At the DFT-PBEsol level, monoclinic Mo5V (space group C2/m) shows a DOS within ~0.2 eV of EF of 0.542 states/eV per atom. According to DFT-r2SCAN, triclinic CdC7H2O6·3H2O (space group P1) has a position of the strongest Raman peak of 1423 cm^-1, a percentage of the total Raman spectral area in the strongest line of 9, a Raman scattering efficiency of the most intense mode of 84 ×10⁻⁹ per cm per sr, a Raman scattering efficiency integrated over the whole spectrum of 910 ×10⁻⁹ per cm per sr and an average ion-clamped dielectric constant of 2.81. At the r2SCAN+rVV10 level, tetragonal GdTeCl (space group P4/nmm) shows an E_hull of 0.0 meV per atom, an atomization energy per atom of 4.82 eV/atom, a calculated density of 6.91 g/cm3 and a ΔHf (incl. SOC) of -2.108 eV/atom. According to r2SCAN+U+rVV10, Cd2CoBr6 (space group P-31m) has a formation energy from the elements of -0.92 eV/atom. At the r2SCAN+rVV10 level, monoclinic CdIn2Cl2F2 (space group C2/m) shows a number of 3p electrons per chlorine atom in filled states of 5.6, a normalized first moment of the occupied Cl 3p projected density of states about the VBM of -2.88 eV, a number of 2p electrons per fluorine atom in filled states of 5.6 and a normalized first moment of the occupied F 2p projected density of states about the VBM of -4.77 eV. According to r2SCAN+U, heterosite FePO4 (at 600 K) has a cubic-to-harmonic force ratio in percent at classical thermal displacements of 18, a percentage contribution of four-phonon processes to the scattering of heat-carrying phonons of 10 and a Wigner coherence term as a percentage of total κL of 12. According to r2SCAN+rVV10 shifted to the HSE06 gap, Tl3TiSb3S8 (space group R-3m) has a theoretical E_onset − Eg of 0.50 eV, a direct optical absorption onset E_onset at 10 μm⁻¹ of 1.25 eV, an optical absorption coefficient for vertical transitions at a wavelength of 589 nm of 18 per μm and a photovoltaic efficiency limit of a 0.5 μm film from direct optical transitions of 15.5 %. At the r2SCAN+rVV10 level, KZnInP2 (space group C2/m) shows a minimum zinc–phosphorus bond distance d_min of 2.44 Å, a minimum indium–phosphorus bond distance d_min of 2.53 Å and a minimum potassium–phosphorus bond distance d_min of 3.23 Å. According to DFT-r2SCAN, orthorhombic CaCuSn2 (space group Cmcm) has an orbital-resolved DOS at EF for Ca 3d (eV⁻¹ per Ca atom) of 0.24, an orbital-resolved DOS at EF for Cu 3d (eV⁻¹ per Cu atom) of 0.086, an orbital-resolved DOS at EF for Sn 5s (eV⁻¹ per Sn atom) of 0.048 and an orbital-resolved DOS at EF for Sn 5p (eV⁻¹ per Sn atom) of 0.29. According to r2SCAN with HSE06 band edges, a N antisite on the Ga site in cubic ordered Ga0.25Al0.75N (space group P-43m) has a (2+/+) double donor level above the valence band of 1.25 eV, a (2+/+) double donor level below the conduction band of 3.38 eV, a (+/0) donor level above the valence band of 2.21 eV, a (+/0) donor level below the conduction band of 2.42 eV, a (0/-) acceptor level above the valence band of 2.87 eV and a (0/-) acceptor level below the conduction band of 1.76 eV. At the LAK level, cubic VMo (space group Fd-3m) shows a DOS within ~0.2 eV of EF of 0.972 states/eV per atom and an average vF of 4.687 10⁵ m/s. According to r2SCAN+rVV10, monoclinic Rb2Ag2PaTe4 (space group C2/m) has an unsigned on-site spin magnetic moment (Pa, w/ SOC) of 0.98 μ_B. At the r2SCAN + spin-orbit coupling level, electrons in monoclinic Ca5SnTe6 (space group C2/m) shows a S at carrier concentration 1e+18 cm⁻³ and T = 900 K of -634 μV/K, a S at carrier concentration 1e+19 cm⁻³ and T = 900 K of -436 μV/K, a S at carrier concentration 1e+20 cm⁻³ and T = 900 K of -242 μV/K and a S at carrier concentration 1e+21 cm⁻³ and T = 900 K of -77 μV/K. At the DFT-r2SCAN level, tetragonal Y4AgZn3 (space group P4/mmm) shows an orbital-resolved DOS at EF for Y 4d (eV⁻¹ per Y atom) of 1.22, an orbital-resolved DOS at EF for Ag 4d (eV⁻¹ per Ag atom) of 0.048 and an orbital-resolved DOS at EF for Zn 3d (eV⁻¹ per Zn atom) of 0.021. At the DFT-r2SCAN level, cubic CaAg2In (space group Fm-3m) shows an imaginary dielectric function ε2 (interband only) at 0.5 eV of 37, an imaginary dielectric function ε2 (interband only) at 0.75 eV of 25, an imaginary dielectric function ε2 (interband only) at 1 eV of 22, an imaginary dielectric function ε2 (interband only) at 1.25 eV of 22, an imaginary dielectric function ε2 (interband only) at 1.5 eV of 24 and an imaginary dielectric function ε2 (interband only) at 2 eV of 11. At the r2SCAN+U level, Tl2MgPu3O12 (space group P-1) shows a net spin magnetic moment including spin–orbit interaction of 1.87 μB per formula unit.